WRe4OsC3 (P63mc) by r2SCAN → unit cell volume (18 atoms) 208.3 Å³
CoPd3Se6 (R-3) by r2SCAN+rVV10 → unit-cell volume (hexagonal axes, Z = 3) 577.4 Å³
A15 Nb3Rh by TM → volume of the conventional unit cell (8 atoms) 135.0 Å³
Co2SbBr8 (C2/m) by r2SCAN+U+rVV10 → cell volume (Z = 2) 673.4 Å³
cubic BiRhS (P213) by r2SCAN+rVV10 → unit cell volume 233.4 Å³, number of atoms in the cell 12
LaCuOSe (P4/nmm) by MACE-MPA-0 (machine-learned potential) → unit cell volume (8 atoms) 147.2 Å³, volume per atom 18.40 Å³
Ta4NbRe5 (R-3m) by r2SCAN → volume of the unit cell (hexagonal axes) 486.0 Å³, number of atoms in the cell 30
monoclinic CaY4S7 (Cm) by r2SCAN → unit-cell volume (24 atoms) 556.3 Å³
rhombohedral Na2NiBeGa4As3 (R3m) by PBEsol → cell volume (hexagonal axes) 623.0 Å³, number of formula units Z 3
beta-FeSe (P4/nmm) by revPBE → volume of the conventional unit cell (4 atoms) 121.6 Å³
monoclinic CoFe8Ni3 (P2/m) by HSEsol → cell volume V (Z = 1) 139.0 Å³
Li7Mg6 (R-3m) by r2SCAN → volume of the conventional unit cell (hexagonal axes) 789.8 Å³, number of formula units Z 3